DFT results

| crystal | theory | remark | result |
|---|---|---|---|
| hexagonal La (0001) deposited on hexagonal MoTe2 (0001) | r2SCAN+rVV10 | this method failed a lab check: work of separation | work of separation 1.15 J/m² |
| SnF4 (001) deposited on PbBi2S4 (001) | r2SCAN+rVV10 | - | work of separation 0.23 J/m²; shortest distance across 2.89 Å; interface dipole 1.11 eV |
| Fd-3m Ge(110) on Fm-3m BaO(100), fit 2 | r2SCAN+rVV10 | - | work of separation 0.804 J/m²; shortest distance across 1.87 Å; interface dipole 2.71 eV |
| Pd (111) deposited on Ba3P2O8 (0001), fit 2 | r2SCAN+rVV10 | this method failed a lab check: work of separation | work of separation 0.553 J/m² |